{"formula": "In4Al4S3Se5", "sg": "Pm", "xc": "r2SCAN+rVV10", "unit cell volume [Å³]": 417.6, "number of formula units Z": 1}
{"formula": "MgZnInCl5", "sg": "C2/c", "xc": "r2SCAN+rVV10", "unit cell volume [Å³]": 808.0, "number of atoms in the cell": 32, "volume per atom [Å³]": 25.25}
{"formula": "ZrTiO4", "sg": "Pmma", "xc": "DFT (PBEsol)", "unit cell volume [Å³]": 277.8, "number of atoms in the cell": 24}
{"formula": "TiSb12O20", "sg": "I23", "xc": "r2SCAN meta-GGA", "unit cell volume [Å³]": 997.3, "number of atoms in the cell": 66, "volume per atom [Å³]": 15.11}
{"formula": "BiNbSe2Te2", "sg": "P-6m2", "xc": "PBE+D3(BJ)", "unit cell volume (6 atoms) [Å³]": 150.2}
{"formula": "orthorhombic CHN", "sg": "Imm2", "xc": "rVV10", "remark": "doubtful: two programs disagree under rVV10", "unit cell volume (6 atoms) [Å³]": 75.71}
{"formula": "CuSnO2", "sg": "P4mm", "xc": "PBE+D3(BJ)", "unit cell volume (Z = 1) [Å³]": 61.41}
{"formula": "chalcostibite CuSbS2", "xc": "DFT-LDA", "unit cell volume [Å³]": 313.0, "number of formula units Z": 4}
{"formula": "ScPd2Ga2", "sg": "P-3m1", "xc": "r2SCAN meta-GGA", "unit cell volume [Å³]": 87.71, "number of formula units Z": 1}
{"formula": "BSiAsN4", "sg": "R3", "xc": "PET-OMat-S (machine-learned potential)", "unit cell volume (hexagonal axes, 21 atoms) [Å³]": 278.1, "volume per atom [Å³]": 13.24}
{"formula": "NbRhAs2", "sg": "Pnma", "xc": "r2SCAN meta-GGA", "unit cell volume [Å³]": 261.0, "number of atoms in the cell": 16}
{"formula": "Ca3N2", "sg": "P63/mmc", "xc": "DFT (PBEsol)", "unit cell volume (Z = 2) [Å³]": 186.6}
{"formula": "Hf2Zr4BC3", "sg": "C2", "xc": "r2SCAN meta-GGA", "unit cell volume (Z = 2) [Å³]": 315.8, "volume per atom [Å³]": 15.79}
{"formula": "In2AlSb3", "sg": "Pm", "xc": "r2SCAN meta-GGA", "unit cell volume (12 atoms) [Å³]": 398.3}
{"formula": "Sr2RuFeO6", "sg": "Fm-3m", "xc": "MACE-MPA-0 (machine-learned potential)", "unit cell volume (40 atoms) [Å³]": 501.8}
{"formula": "NiAs-type PtSn", "sg": "P63/mmc", "xc": "r2SCAN meta-GGA", "unit cell volume [Å³]": 81.32, "number of formula units Z": 2}
{"formula": "MnBi", "sg": "Cmcm", "xc": "SevenNet-l3i5 (machine-learned potential)", "unit cell volume [Å³]": 186.5, "number of formula units Z": 4, "volume per atom [Å³]": 23.31}
{"formula": "BaMgS2O8", "sg": "R-3", "xc": "DFT-LDA", "unit cell volume (hexagonal axes) [Å³]": 423.3, "number of atoms in the cell": 36}
{"formula": "CuGe2", "sg": "Fmmm", "xc": "PET-OMat-S (machine-learned potential)", "unit cell volume [Å³]": 390.4, "number of formula units Z": 8, "volume per atom [Å³]": 16.27}
{"formula": "WNbGe2Si2", "sg": "Cm", "xc": "r2SCAN meta-GGA", "unit cell volume [Å³]": 177.8, "number of atoms in the cell": 12}
{"formula": "SiSb4Te7", "sg": "P-3m1", "xc": "r2SCAN+rVV10", "unit cell volume (12 atoms) [Å³]": 377.1, "volume per atom [Å³]": 31.42}
{"formula": "CSi3", "sg": "P-4m2", "xc": "DFT (PBEsol)", "unit cell volume (4 atoms) [Å³]": 58.19, "volume per atom [Å³]": 14.55}
{"formula": "WMoO6", "sg": "P4/nmm", "xc": "PET-MAD-S 1.6 (machine-learned potential)", "unit cell volume [Å³]": 225.0, "number of formula units Z": 2}
{"formula": "RhAg4", "sg": "I4/m", "xc": "MACE-MPA-0 (machine-learned potential)", "unit cell volume [Å³]": 171.2, "number of formula units Z": 2, "volume per atom [Å³]": 17.12}
{"formula": "HfZnBi", "sg": "I4/mmm", "xc": "r2SCAN meta-GGA", "unit cell volume [Å³]": 268.1, "number of atoms in the cell": 12}
{"formula": "BaSrSb2O6", "sg": "R3", "xc": "r2SCAN meta-GGA", "unit cell volume (hexagonal axes) [Å³]": 445.5, "number of atoms in the cell": 30, "volume per atom [Å³]": 14.85}
{"formula": "K2TlNp2O7", "sg": "P-1", "xc": "r2SCAN+U", "unit cell volume (Z = 2) [Å³]": 408.5, "volume per atom [Å³]": 17.02}
{"formula": "Ag6InSn", "sg": "P4/mmm", "xc": "revPBE", "unit cell volume (8 atoms) [Å³]": 160.1}
{"formula": "Tb2MnO4(PO4)", "sg": "I-4m2", "xc": "r2SCAN+rVV10", "unit cell volume (Z = 2) [Å³]": 301.0, "volume per atom [Å³]": 12.54}
{"formula": "InGaCdO4", "sg": "Imma", "xc": "DFT-LDA", "unit cell volume (28 atoms) [Å³]": 347.6}
{"formula": "Fe3W3O8", "sg": "C2", "xc": "r2SCAN+U", "unit cell volume [Å³]": 647.9, "number of formula units Z": 4}
{"formula": "MgCr2O4", "sg": "Cmc21", "xc": "SevenNet-l3i5 (machine-learned potential)", "unit cell volume [Å³]": 277.1, "number of formula units Z": 4, "volume per atom [Å³]": 9.897}